First-principles data

Cl2 Co1 H4 O2 (C2/m) was studied in HSE03 (remark: other calculations of this phase find no net moment), where its net magnetic moment equals 3.00 μB per formula unit. Within LDA, Hf2 Se4 Te2 V1 (C2/m) (remark: another spin order may be lower) is found to have a total magnetic moment of 1.44 μB/formula unit. Mo1 S2 Se2 V1 (P-6m2) was studied in HSEsol, where its net moment equals 1.02 μB/formula unit. Within r2SCAN+rVV10, CaO3 (calcium oxide) (P-42_1m) is found to have a magnetic moment of 0.00 μB/formula unit. Within r2SCAN, NaCa3TaO6 (R-3c) is found to have a net moment per formula unit of 0.00 μB. B2 C6 Tl1 (P6/mmm) was studied in r2SCAN, where its net magnetic moment equals 0.00 μB/formula unit. Within r2SCAN, La2YCuO5 (lanthanum yttrium copper oxide) (P2_1/m) is found to have a net magnetic moment of 0.00 μB/formula unit. Within PBEsol, U3ReO12 (uranium rhenium oxide) (Im-3m) (remark: another spin order may be lower) is found to have a magnetic moment of 0.78 μB/formula unit.